Calculated properties

Calculations on intermetallic Ca₂In₆Cd (P-3m1) with DFT (r2SCAN) yield a formation energy per atom of -0.35 eV/atom.

With r2SCAN+rVV10, we obtain for the copper osmium bromide CuOsBr₆ (C2/m) a spacing between the uppermost valence band and the next one of like spin of 0.00 eV.

Calculations on intermetallic Pr₃Mn₄Sn₄ (Immm) with DFT (r2SCAN) yield a highest spin magnetic moment μ_spin in any atom-centred sphere with 4f moments left out of 4.02 μB and an energy difference E_non-AM − EAM between the most stable non-altermagnetic and altermagnetic orders of -106 meV per magnetic atom.

Calculations on a tetragonal Mo₅Si₃(110)/cubic La(111) junction with r2SCAN+rVV10 yield a work of separation per unit area of 2.93 J/m², a shortest nearest-neighbor distance across the interface of 2.90 Å and a work function of Mo₅Si₃ minus that of La of 1.20 eV.